Simulation summary

CuF2 (space group Pbcn) / r2SCAN+U / ⟨q_Bader⟩(Cu) 1.46 e / ⟨q_Bader⟩(F) -0.73 e
hexagonal PrPdSb (space group P6₃/mmc, hexagonal) / r2SCAN meta-GGA / ⟨q_Bader⟩(Pr) 1.64 e / ⟨q_Bader⟩(Pd) -0.86 e / ⟨q_Bader⟩(Sb) -0.79 e
monoclinic MgZr₂Zn (space group Cm, monoclinic) / r2SCAN meta-GGA / ⟨q_Bader⟩(Mg) 1.39 e / ⟨q_Bader⟩(Zr) 0.00 e / ⟨q_Bader⟩(Zn) -1.39 e
monoclinic C₂H₅N₃S₂ (space group P2₁, monoclinic) / r2SCAN+rVV10 / ⟨q_Bader⟩(C) 0.87 e / ⟨q_Bader⟩(H) 0.48 e / ⟨q_Bader⟩(N) -1.31 e / ⟨q_Bader⟩(S) -0.11 e